Task: estimate the DFT-r2SCAN result for monoclinic AlNiCo₂Nb₂ in P2/m.
Answer: unit cell volume 79.38 Å³ and number of formula units Z 1

Task: estimate the DFT-r2SCAN result for tetragonal Pd₅LaCa₄ in P4/mmm.
Answer: unit cell volume 222.3 Å³ and number of atoms in the cell 10

Q: What does DFT-r2SCAN give for rhombohedral Ga₄BN₂P₃ in R3m?
A: The unit cell volume (hexagonal axes, 30 atoms) is 465.4 Å³.

Q: What does DFT-r2SCAN give for Mn3Co4Ga in I4/mmm?
A: The unit cell volume is 187.4 Å³, the number of formula units Z is 2 and the volume per atom is 11.71 Å³.

Task: estimate the r2SCAN+rVV10 result for CaV2O2F8 in C2/m.
Answer: unit cell volume 350.2 Å³ and number of formula units Z 2

Task: estimate the r2SCAN+SOC result for LaMo2Si2C in P4/mmm.
Answer: unit cell volume 98.36 Å³ and number of formula units Z 1

Q: What does PET-OMAD-S+D3(BJ) (machine-learned potential) give for orthorhombic potassium niobium oxide?
A: The unit cell volume is 125.7 Å³ and the number of formula units Z is 2.

Task: estimate the DFT-r2SCAN result for monoclinic RuNiSi₂ in P2₁.
Answer: unit cell volume 96.00 Å³, number of atoms in the cell 8 and volume per atom 12.00 Å³

Task: estimate the DFT-r2SCAN result for Sc3AuN in Imma.
Answer: unit cell volume (Z = 4) 336.8 Å³

Task: estimate the PET-OMat-S (machine-learned potential) result for monoclinic MoCrPAs₃ in Cm.
Answer: unit cell volume (Z = 2) 186.8 Å³ and volume per atom 15.57 Å³

Task: estimate the DFT-r2SCAN result for cubic BiTl₂NaF₆ in Fm3̄m.
Answer: unit cell volume (40 atoms) 717.2 Å³

Q: What does DFT-PBE give for Tl2Te in C2/c?
A: The unit cell volume (132 atoms) is 4780 Å³.

Task: estimate the r2SCAN+SOC result for tetragonal InTaMg₂ in P4/mmm.
Answer: unit cell volume (4 atoms) 77.75 Å³ and volume per atom 19.44 Å³

Task: estimate the DFT (LDA) result for anatase titania.
Answer: unit cell volume (12 atoms) 132.9 Å³ and volume per atom 11.08 Å³

Q: What does DFT-r2SCAN give for monoclinic Zr₃Y₂N₆ in C2/m?
A: The unit cell volume (22 atoms) is 310.6 Å³.

Task: estimate the DFT-PBEsol result for half-Heusler BiIrHf.
Answer: unit cell volume 260.4 Å³, number of formula units Z 4 and volume per atom 21.70 Å³

Task: estimate the GFN1-xTB (tight binding) result for orthorhombic AlB₃N₄ in Imm2 (remark: doubtful: it relaxed to a cell whose proportions differ from the given one's by over 8%).
Answer: unit cell volume (Z = 2) 184.8 Å³

Task: estimate the DFT-HSE06 result for tetragonal In₂Zn₂LuY₃ in I4mm.
Answer: unit cell volume 389.7 Å³, number of atoms in the cell 16 and volume per atom 24.36 Å³

Task: estimate the DFT (LDA) result for β-gallium(II) selenide.
Answer: unit cell volume (Z = 4) 188.7 Å³

Q: What does TM give for OsTl2 in I4/mmm?
A: The unit cell volume is 125.8 Å³ and the number of formula units Z is 2.

Task: estimate the DFT-r2SCAN result for rhombohedral HfCdAs₂ in R3̄m.
Answer: unit cell volume (hexagonal axes) 261.3 Å³ and number of formula units Z 3

Q: What does r2SCAN+rVV10 give for CsAg2I3 in P-4m2?
A: The unit cell volume is 230.2 Å³ and the number of formula units Z is 1.

Q: What does PET-OMat-S (machine-learned potential) give for InSbS4 in I-4?
A: The unit cell volume is 371.8 Å³ and the number of formula units Z is 2.

Q: What does r2SCAN+D3(BJ)-ATM give for monoclinic La₆AsP₃ in Cm?
A: The unit cell volume is 646.4 Å³, the number of formula units Z is 2 and the volume per atom is 32.32 Å³.